{"compound": "Sn4CuPt3Ba2", "space_group": "P-4m2", "method": "r²SCAN", "colour CIELAB (L*)": 82, "colour CIELAB (a*)": -3, "colour CIELAB (b*)": 16, "colour CIELAB (C*)": 17}
{"compound": "MoMgO4", "space_group": "I41/amd", "system": "hole transport", "method": "HSE06 + spin-orbit coupling", "Seebeck coefficient at 900 K (doping 1e+18 per cm³) [μV/K]": 897, "Seebeck coefficient at 900 K (doping 1e+19 per cm³) [μV/K]": 699, "Seebeck coefficient at 900 K (doping 1e+20 per cm³) [μV/K]": 500, "Seebeck coefficient at 900 K (doping 1e+21 per cm³) [μV/K]": 302}
{"compound": "BaGa2Cl8", "space_group": "P2/c", "method": "r2SCAN+rVV10", "electron mass within layers [m_e]": 0.54, "electron density of states mass [m_e]": 0.68, "effective density of conduction states at 300 K [per cm³]": 1.4e+19, "distance to the next conduction band [eV]": 0.37, "hole mass [m_e]": 6.6, "hole mass within layers [m_e]": 5.1}
{"compound": "P-3m1 ThCu2P2 (0001) deposited on P63/mmc YSF (0001)", "method": "r2SCAN+rVV10", "work of separation [J/m²]": 0.605, "shortest distance across [Å]": 2.12, "interface dipole [eV]": -0.306}
{"compound": "K2GaAlF6", "space_group": "R-3", "method": "r²SCAN", "energy above hull [meV/atom]": 119, "cohesive energy [eV/atom]": 4.44, "density [g/cm³]": 3.15}
{"compound": "InNi2PdSb", "space_group": "P3m1", "system": "+3% biaxial strain in the (0001) plane", "method": "BEEF-vdW", "density of states within about 0.2 eV of the Fermi level [states/eV per atom]": 0.614, "energy relative to the unstrained cell [meV/atom]": 20.88, "mean in-plane stress, positive in tension [GPa]": 6.221}
{"compound": "Ba5Bi2O11 (001) surface", "space_group": "C2", "system": "terminated by a half-occupied layer of O, with Ba, O and 2 O beneath, from the bulk band edges", "method": "HSE06", "surface ionization energy [eV]": 4.0}
{"compound": "RhFeNi2O6", "space_group": "R3", "system": "Pb substituting for Rh, 1 in 4", "method": "HSE06", "remark": "doubtful", "calculated widest gap near the Fermi level [eV]": 0.954, "calculated gap between filled and empty levels [eV]": 0.042, "net spin moment of the cell [μB]": 13, "largest spin moment on one atom [μB]": 4.129}
{"compound": "Ba2Cu2Cm2Ti2O11", "space_group": "P4/mmm", "method": "r²SCAN", "sizes of spin moments (with spin-orbit coupling, Cu) [μB]": 0.49}
{"compound": "CuTi2N", "space_group": "Cmcm", "method": "r²SCAN", "absorption of a small sphere in water (400 to 700 nm) [μm²/μm³]": 16, "absorption of a small sphere in water (700 to 1350 nm) [μm²/μm³]": 4.9}
{"compound": "Cs2NaHgCl5", "space_group": "Cmc21", "method": "r2SCAN+rVV10", "energy above hull [meV/atom]": 61, "cohesive energy [eV/atom]": 2.88, "density [g/cm³]": 3.83, "formation energy with spin-orbit coupling [eV/atom]": -1.770}
{"compound": "Ba2MgInAu4Zn4", "space_group": "C2/m", "method": "r²SCAN", "formation energy [eV/atom]": -0.5}
{"compound": "melt-quenched amorphous Fe60Y8B32 (at.%)", "method": "r²SCAN", "remark": "a learned potential made the glass; this method failed its lab check", "vibrational thermal conductivity at 300 K [W/(m K)]": 0.68}
{"compound": "ZnInAlSe4", "space_group": "I-4", "method": "r2SCAN + spin-orbit coupling", "undoped Seebeck coefficient (900 K) [μV/K]": -666}
{"compound": "NaSr3Be3B3O9F4", "space_group": "R3m", "method": "r²SCAN", "bulk modulus [GPa]": 83}
{"compound": "Ba4SbPO", "space_group": "I4mm", "method": "r2SCAN+rVV10", "field gradient Vzz (Sb) [×10²¹ V/m²]": -5.85, "field gradient's asymmetry (Sb)": 0.00, "quadrupole coupling size (Sb) [MHz]": 76.8, "highest NQR line (Sb) [MHz]": 23.0, "field gradient Vzz (P) [×10²¹ V/m²]": -1.71, "field gradient's asymmetry (P)": 0.00}
{"compound": "glassy Si0.89Ca0.11O0.6N0.86", "method": "r2SCAN+rVV10", "remark": "a learned potential made the glass; this method failed its lab check; its conductivities tend to be low", "Allen-Feldman thermal conductivity at 300 K [W/(m K)]": 1.11, "thermal diffusivity at 300 K [mm²/s]": 0.554}
{"compound": "CrRh7", "space_group": "Fm-3m", "method": "r²SCAN", "interband ε2 (0.5 eV)": 141, "interband ε2 (0.75 eV)": 74, "interband ε2 (1 eV)": 58, "interband ε2 (1.25 eV)": 51, "interband ε2 (1.5 eV)": 46, "interband ε2 (2 eV)": 27}
{"compound": "CaRh2", "space_group": "P63/mmc", "observed": "CaRh2 (C15, Fd-3m): band gap = 0 eV (a metal, no gap)", "method": "HSE06", "calculated band gap [eV]": 0.0}
{"compound": "AuCN", "space_group": "P6mm", "system": "at 300 K", "method": "r2SCAN+rVV10", "lattice thermal conductivity (a) [W/(m K)]": 1.2, "lattice thermal conductivity (b) [W/(m K)]": 1.2, "lattice thermal conductivity (c) [W/(m K)]": 55}
{"compound": "RhRuFeSi", "space_group": "F-43m", "method": "r²SCAN", "net magnetic moment [μB/atom]": 1.2}
{"compound": "TaRuP", "space_group": "Pnma", "method": "r²SCAN", "elastic constant (C11) [GPa]": 422, "elastic constant (C12) [GPa]": 233, "elastic constant (C13) [GPa]": 181, "elastic constant (C22) [GPa]": 403, "elastic constant (C23) [GPa]": 204, "elastic constant (C33) [GPa]": 505}
{"compound": "Ru2PtGa4", "space_group": "I4/mmm", "method": "r²SCAN", "permittivity at 633 nm (ε1)": -2.8, "permittivity at 633 nm (ε2)": 14}
{"compound": "ScLaO3", "space_group": "P63/mmc", "method": "r²SCAN", "electron density of states mass [m_e]": 4.2, "effective density of conduction states at 300 K [per cm³]": 2.2e+20, "distance to the next conduction band [eV]": 0.00, "hole mass [m_e]": 2.3, "hole density of states mass [m_e]": 9.3, "effective density of valence states at 300 K [per cm³]": 7.1e+20}
{"compound": "BaMgGe", "space_group": "P4/nmm", "system": "holes", "method": "HSE06 + spin-orbit coupling", "Seebeck coefficient at 600 K (doping 1e+18 per cm³) [μV/K]": 25, "Seebeck coefficient at 600 K (doping 1e+19 per cm³) [μV/K]": 26, "Seebeck coefficient at 600 K (doping 1e+20 per cm³) [μV/K]": 33, "Seebeck coefficient at 600 K (doping 1e+21 per cm³) [μV/K]": 34}
{"compound": "trirutile MgBi2O6", "method": "r²SCAN", "bulk over shear modulus": 2.02, "longitudinal sound speed [km/s]": 5.49, "transverse sound speed [km/s]": 3.00, "mean sound speed [km/s]": 3.34, "Debye temperature [K]": 427, "minimum lattice thermal conductivity [W/(m K)]": 1.2}
{"compound": "VPtSe2Te2", "space_group": "Cm", "system": "spins up-up-down", "method": "r2SCAN+D3(BJ)", "net magnetic moment [μB/atom]": 0.1}
{"compound": "CaMnRuGe2", "space_group": "I-4m2", "method": "r²SCAN", "log moment slope with log volume": 0.73, "hydrostatic bulk modulus [GPa]": 95.4}
{"compound": "CeAgCsCl6", "space_group": "P-31c", "method": "r2SCAN+rVV10", "electron density of states mass [m_e]": 40, "effective density of conduction states at 300 K [per cm³]": 6.2e+21, "distance to the next conduction band [eV]": 0.00, "hole mass [m_e]": 26, "hole density of states mass [m_e]": 17, "effective density of valence states at 300 K [per cm³]": 1.7e+21}
{"compound": "LT-TiTbGe", "method": "r²SCAN", "plasma frequency [eV]": 2.81, "rms Fermi velocity [×10⁵ m/s]": 4.14, "resistivity times mean free path [×10⁻¹⁶ Ω m²]": 26.7, "lowest plasma frequency [eV]": 1.79, "highest plasma frequency [eV]": 3.19, "resistivity times mean free path along best axis [×10⁻¹⁶ Ω m²]": 20.9}
{"compound": "ErLiSe2 (10-17) surface", "space_group": "R-3m", "system": "terminated by a half-occupied layer of Li, with Se beneath, from the bulk band edges", "method": "r²SCAN", "remark": "4f levels left out", "surface ionization energy [eV]": 5.2}
{"compound": "Mo3Ga2", "space_group": "P4/mbm", "system": "on the lattice of Mo3Al2", "method": "SOGGA11", "density of states within about 0.2 eV of the Fermi level [states/eV per atom]": 0.752}